Nb₂V₂CN₃ (Pm) by r²SCAN => conventional cell volume (Z = 1) 79.25 Å³
Pt₂B (P6₃/mmc) by r²SCAN => unit-cell volume (6 atoms) 76.50 Å³
Mn₂FeSi (F4̄3m) by r²SCAN => unit-cell volume (16 atoms) 180.6 Å³
L12 Pt₃Pb by r²SCAN => unit-cell volume (4 atoms) 68.60 Å³
InAlP₂ (R3̄m) by PET-OMAD-S (machine-learned potential) => cell volume (hexagonal axes) 216.7 Å³, number of formula units Z 3
Li₇Ba₂Au (Amm2) by GGA-PBEsol => cell volume (20 atoms) 524.6 Å³
Zr3GeO8 (Amm2) by GGA-PBEsol => cell volume V 261.8 Å³, number of atoms in the cell 24, volume per atom 10.91 Å³
double perovskite Cs₂AgScBr₆ by r²SCAN+rVV10 => volume of the conventional unit cell (Z = 4) 1299 Å³
TiWN₂ (P6₃/mmc) by r²SCAN => cell volume V (8 atoms) 78.32 Å³, volume per atom 9.790 Å³
Sr₃Sn₂O₇ (Cmcm) by GGA-PBEsol => volume of the unit cell (Z = 4) 678.3 Å³, volume per atom 14.13 Å³
Hf₂CSe (R3m) by r²SCAN => volume of the unit cell (hexagonal axes) 189.8 Å³, number of atoms in the cell 12, volume per atom 15.82 Å³
SiSn (P6₃mc) by DFT-LDA => volume of the unit cell 106.8 Å³, number of formula units Z 2
VSb₂O₆(OH) (P1̄) by r²SCAN+U => conventional cell volume 244.2 Å³, number of atoms in the cell 22
Ni₃Cu (C2/m) by r²SCAN => conventional cell volume 85.76 Å³, number of atoms in the cell 8, volume per atom 10.72 Å³
CsLiS (P4/nmm) by GGA-PBEsol => cell volume V (6 atoms) 150.4 Å³
MgPt₅P (P4/mmm) by GGA-PBEsol => conventional cell volume 105.0 Å³, number of formula units Z 1
LiF (I4/mmm) by vdW-DF2 => cell volume V (8 atoms) 87.88 Å³, volume per atom 10.99 Å³
Ba₃SbClBr₂ (P4/mmm) by PET-MAD-S 1.6 (machine-learned potential) => unit-cell volume 305.4 Å³, number of formula units Z 1
hexagonal InGaO₃ by PET-MAD-S 1.6+D3(BJ) (machine-learned potential) => unit cell volume (Z = 2) 114.1 Å³
Li4ZnGa2SnO8 (P43212) by r²SCAN+rVV10 => cell volume V (Z = 4) 592.6 Å³, volume per atom 9.260 Å³
ZnSnPbCl6 (P312) by GGA-PBEsol => volume of the unit cell 233.9 Å³, number of atoms in the cell 9, volume per atom 25.99 Å³
W₃MoSe₃Te₅ (Pm) by DFT-LDA => unit cell volume 276.0 Å³, number of atoms in the cell 12
Zn₅AgSi (P4/mmm) by GGA-PBEsol => cell volume V 107.8 Å³, number of formula units Z 1
NiCo3Ge3Si (R3) by PET-OMat-S (machine-learned potential) => unit cell volume (hexagonal axes) 292.3 Å³, number of formula units Z 3
AuInCl4 (R-3m) by PET-OMat-S+D3(BJ) (machine-learned potential) => unit cell volume (hexagonal axes) 452.1 Å³, number of atoms in the cell 18
LaAgPb (P63mc) by SevenNet-l3i5 (machine-learned potential) => volume of the conventional unit cell (6 atoms) 168.3 Å³, volume per atom 28.05 Å³
K₂S (dipotassium monosulfide) (Fm3̄m) by BEEF-vdW => unit cell volume 425.6 Å³, number of atoms in the cell 12
MoPt3P5 (P21/c) by r²SCAN+rVV10 => cell volume 1102 Å³, number of atoms in the cell 72
Cs₂NaTmBr₆ (Fm3̄m) by r²SCAN+rVV10 => unit cell volume 1382 Å³, number of atoms in the cell 40
CdSbO₂Cl (C2/m) by SOGGA => unit cell volume (Z = 4) 331.0 Å³
TaMo₂Si₆ (C2/m) by MACE-MPA-0 (machine-learned potential) => unit-cell volume (Z = 2) 249.0 Å³, volume per atom 13.83 Å³
Mg₂Zn₂Se₃Te (Cm) by GGA-PBEsol => unit cell volume 351.1 Å³, number of formula units Z 2